Calculated properties

With r2SCAN+rVV10, we obtain for VO2(IO3) (Cc) a hole effective mass at 5° from the a* axis of 2.0 m0, a hole effective mass at 5° from the c axis of 2.9 m0 and a hole effective mass along [010] of 47 m0.
Calculations on WSi2 on BP(110) with r2SCAN yield an interfacial energy of 2.35 J/m².
With r2SCAN+U, we obtain for a (101) slab of MgVF<sub>6</sub> (P-1, No. 2) (top layer F, then 2 F, from the bulk band edges) a surface electron affinity χ of 6.4 eV.
Calculations on CaTi<sub>2</sub>Ir<sub>2</sub> (I4/mmm, No. 139) with r2SCAN+SOC yield an electronic DOS in a window of about ±0.2 eV centered on the Fermi energy of 0.683 states/eV per atom.